| formula | symmetry | theory | remark | bulk modulus divided by modulus of rigidity | longitudinal speed of sound [km s⁻¹] | shear sound velocity [km s⁻¹] | mean sound speed [km s⁻¹] | Debye temperature (ΘD) [K] | κ_min [W/m-K] |
|---|---|---|---|---|---|---|---|---|---|
| B6O | #166 | r2SCAN | - | 1.08 | 14.2 | 9.15 | 10.0 | 1541 | 4.8 |
| KMnO4 | #62 | r2SCAN | - | 2.97 | 3.29 | 1.59 | 1.78 | 212 | 0.57 |
| V3WTe7Se | #160 | r2SCAN+rVV10 | metallic, and in good metals electrons carry most of the heat | 1.62 | 3.09 | 1.79 | 1.99 | 202 | 0.43 |
| HfZrNiIr | #216 | r2SCAN | metallic, and in good metals electrons carry most of the heat | 4.82 | 4.20 | 1.69 | 1.92 | 222 | 0.64 |
| LaAg2GeSi | I4mm | r2SCAN | metallic, and in good metals electrons carry most of the heat | 1.73 | 4.69 | 2.68 | 2.98 | 325 | 0.75 |
| YSn2Ge | #123 | r2SCAN | metallic, and in good metals electrons carry most of the heat | 3.09 | 3.74 | 1.78 | 2.00 | 207 | 0.49 |
| CaYGa2Al2 | #164 | r2SCAN | metallic, and in good metals electrons carry most of the heat | 1.33 | 5.52 | 3.38 | 3.73 | 392 | 0.85 |
| BaFe2OS2 | #59 | r2SCAN | - | 1.90 | 4.56 | 2.53 | 2.82 | 308 | 0.72 |